Calculated properties

We ran r2SCAN on Cu₄WO₅ (P4/nmm) and found that its unit-cell volume is 278.2 Å³, its number of atoms in the cell is 20 and its volume per atom is 13.91 Å³. When Y₂InSe (R-3m) is calculated with r2SCAN+rVV10, the unit-cell volume (hexagonal axes, Z = 3) is 315.6 Å³. When CsK4AgP2 (P63/mmc) is calculated with r2SCAN+rVV10, the unit-cell volume (16 atoms) is 536.5 Å³. When LuNbO₄ (lutetium niobate) (P4/nbm) is calculated with HSE06, the unit-cell volume (12 atoms) is 141.3 Å³.